Simulation summary

crystal & symmetry & case & functional & remark & formation energy [eV/atom] & observed \\
\hline
Ca3Pd4Ga2 & C2/m & - & DFT (r2SCAN) & - & -0.77 & - \\
Co₂InLa₆ & C2/m & - & DFT (r2SCAN) & - & -0.15 & - \\
O₆Pb₂TiV & I4mm & - & DFT (r2SCAN) & - & -2.34 & - \\
Ta6CoSb & Pm-3 & - & DFT (r2SCAN) & - & -0.01 & - \\
BIn₂O₁₂P₃ & P6₃/m & - & PBE+D3 & - & -2.12 & - \\
InSnSe3 & P-31m & - & r2SCAN+rVV10 & - & -0.48 & - \\
BaSrAsI & R3m & - & optB88-vdW & - & -1.72 & - \\
Br₄Cl₂MnTl₂ & I4/mmm & - & r2SCAN+U+rVV10 & - & -0.94 & - \\
VNbB3 & Cmcm & random alloy & DFT (r2SCAN) & - & -0.79 & - \\
CrNbW₂ & F4̄3m & - & DFT (r2SCAN) & - & 0.08 & - \\
Ta5NbSi4 & P4/m & - & DFT (r2SCAN) & - & -0.60 & - \\
lithia & P4₂/mnm & - & DFT (r2SCAN) & - & -1.91 & Li2O (fluorite type, Fm-3m): formation enthalpy -142.4 kcal/mol (298 K) \\
InBiTe2 & R3m & - & PET-OMAD-S (machine-learned potential) & - & -0.20 & - \\
OPRhY & P4/nmm & - & DFT (r2SCAN) & - & -2.25 & - \\
As₂CsTa & C2/c & - & r2SCAN+rVV10 & - & -0.39 & - \\
OP₂Zr₂ & C2/m & - & hybrid DFT (HSE06) & doubtful: it includes the strain energy of another functional's geometry & -1.79 & - \\
alpha-lithium iridate & - & - & rev-vdW-DF2 & - & -1.51 & - \\
ReB2-type ruthenium diboride & P6₃/mmc & - & PET-OMAD-S (machine-learned potential) & - & -0.30 & - \\
BeO₂Zn & Pna2₁ & - & hybrid DFT (HSE06) & - & -2.17 & - \\
C₁₁H₂₀N₂S₃ & P1 & - & SevenNet-0+D3(BJ) (machine-learned potential) & - & -0.18 & - \\
ordered W₀.₇₅Mo₀.₂₅TeSe & P3m1 & - & r2SCAN+rVV10 & - & -0.37 & - \\
ScPtCuIn & F-43m & - & DFT (LDA) & - & -0.69 & - \\
CHf₂NTi₂ & Cmmm & - & DFT-PBEsol & - & -1.04 & - \\
Ba₂F₁₂KZn₃ & R3̄m & - & DFT (r2SCAN) & - & -3.01 & - \\
BiCl₅O₂₀Rb₂ & P1̄ & - & DFT (r2SCAN) & - & -0.39 & - \\
Ta₂TiW₃ & P2/m & - & r2SCAN+SOC & - & -0.03 & - \\
Sc2Rh3Si5 & Ibam & - & DFT (r2SCAN) & - & -0.91 & - \\
Ag₂ErS₄Tm & P2/m & - & r2SCAN+rVV10 & - & -1.55 & - \\
half-Heusler lithium zinc arsenide & - & - & PET-OMat-S (machine-learned potential) & - & -0.52 & - \\
ordered P₂Te₀.₂₅Se₂.₇₅ & P1 & - & rev-vdW-DF2 & - & -0.01 & - \\
Cl₆Na₄Sn & Cmcm & - & DFT (r2SCAN) & - & -1.82 & - \\
Ni₉ScY₂ & R3̄m & - & DFT (r2SCAN) & - & -0.33 & - \\